{"formula": "Ca2GeAs2", "sg": "Cmc2_1", "xc": "MACE-MPA-0 (machine-learned potential)", "unit cell volume (Z = 4) [Å³]": 493.9, "volume per atom [Å³]": 24.70}
{"formula": "Ru2P2Se", "sg": "C2/m", "xc": "r2SCAN+rVV10", "unit-cell volume (20 atoms) [Å³]": 310.0}
{"formula": "GaSbO4", "sg": "I4_1md", "xc": "r2SCAN+rVV10", "cell volume [Å³]": 256.3, "number of formula units Z": 4}
{"formula": "RhPdZnGa", "sg": "F-43m", "xc": "mBEEF", "unit-cell volume [Å³]": 217.0, "number of formula units Z": 4}
{"formula": "Mg3VO4", "sg": "Cmm2", "xc": "r²SCAN", "volume of the unit cell [Å³]": 1358, "number of atoms in the cell": 144}
{"formula": "Sn2(SO4)F2", "sg": "P2", "xc": "r2SCAN+rVV10", "unit cell volume [Å³]": 136.1, "number of atoms in the cell": 9}
{"formula": "Y3NiZn2Al3", "sg": "P-62m", "xc": "r²SCAN", "unit cell volume [Å³]": 175.4, "number of atoms in the cell": 9}
{"formula": "Cs2Pt3Se4", "sg": "Fmmm", "xc": "MACE-MPA-0 (machine-learned potential)", "volume of the conventional unit cell (Z = 4) [Å³]": 1126}
{"formula": "HgMg3S2Te2", "sg": "P3m1", "xc": "HSE06", "conventional cell volume [Å³]": 227.0, "number of formula units Z": 1}
{"formula": "Fe7Ge", "sg": "I4/mmm", "xc": "r²SCAN", "unit cell volume (Z = 2) [Å³]": 194.2, "volume per atom [Å³]": 12.14}
{"formula": "rock-salt SrSe", "sg": "Fm-3m", "xc": "LDA", "cell volume [Å³]": 230.9, "number of atoms in the cell": 8}
{"formula": "ZrIn8", "sg": "I4/mmm", "xc": "PBE", "volume of the conventional unit cell [Å³]": 458.5, "number of atoms in the cell": 18}
{"formula": "Te2Se2O3", "sg": "P1", "xc": "r2SCAN+rVV10", "unit-cell volume (Z = 8) [Å³]": 1193}
{"formula": "MoW6Al", "sg": "R-3m", "xc": "optB88-vdW", "unit cell volume (hexagonal axes) [Å³]": 382.4, "number of formula units Z": 3}
{"formula": "BaTlSb", "sg": "P6_3mc", "xc": "PET-OMat-S (machine-learned potential)", "cell volume V [Å³]": 241.6, "number of formula units Z": 2}
{"formula": "RhCu6Ag2", "sg": "Imm2", "xc": "MACE-MPA-0 (machine-learned potential)", "volume of the conventional unit cell [Å³]": 246.0, "number of atoms in the cell": 18}